Simulation summary

| Compound | Symmetry | Functional | Result |
|---|---|---|---|
| HgPSe2S | P-1, No. 2 | r²SCAN+rVV10 | volume of the unit cell 256.0 Å³; number of formula units Z 2 |
| Ge2Sb2O5 | P-3m1, No. 164 | r²SCAN+rVV10 | volume of the unit cell (Z = 1) 129.9 Å³ |
| Mg2TaN3 | Cmc21, No. 36 | PET-MAD-S 1.6+D3(BJ) (machine-learned potential) | volume of the unit cell 313.3 Å³; number of formula units Z 4; volume per atom 13.05 Å³ |
| Ga2Al4NAs5 | P3m1, No. 156 | PET-MAD-S 1.6 (machine-learned potential) | volume of the unit cell 249.8 Å³; number of formula units Z 1 |
| AgGeSiP3 | Cm | GGA-PBEsol | volume of the unit cell (Z = 2) 238.1 Å³ |
| Ca8Y4Cu3O6N6 | Immm | r²SCAN | volume of the unit cell 779.8 Å³; number of formula units Z 2 |
| Bi2MoO6 | Aea2, No. 41 | PET-OMat-S (machine-learned potential) | volume of the unit cell 525.2 Å³; number of formula units Z 4; volume per atom 14.59 Å³ |
| perovskite KNiF3 | - | GGA-PBEsol | volume of the unit cell 63.00 Å³; number of atoms in the cell 5; volume per atom 12.60 Å³ |
| chalcopyrite ZnSnAs2 | I-42d | PET-OMat-S (machine-learned potential) | volume of the unit cell 421.4 Å³; number of formula units Z 4 |
| TiTa3N4 | Pm-3m, No. 221 | r²SCAN | volume of the unit cell 82.96 Å³; number of formula units Z 1; volume per atom 10.37 Å³ |
| SrTiF6 | R-3m, No. 166 | PET-MAD-S 1.6 (machine-learned potential) | volume of the unit cell (hexagonal axes) 309.3 Å³; number of formula units Z 3 |
| hR24-WB3 | R-3m, No. 166 | r²SCAN | volume of the unit cell (hexagonal axes, 24 atoms) 219.4 Å³ |
| Ag2HfSe3 | Imm2, No. 44 | DFT-LDA | volume of the unit cell 305.9 Å³; number of formula units Z 2; volume per atom 25.49 Å³ |
| Cs4Rb3AgCl8 | C2/m, No. 12 | r²SCAN+rVV10 | volume of the unit cell 1144 Å³; number of atoms in the cell 32 |
| SiS2 | P42/nmc, No. 137 | r²SCAN+rVV10 | volume of the unit cell 125.2 Å³; number of atoms in the cell 6; volume per atom 20.86 Å³ |
| In3GaP3As | Pmm2, No. 25 | PET-OMat-S+D3(BJ) (machine-learned potential) | volume of the unit cell 198.2 Å³; number of formula units Z 1 |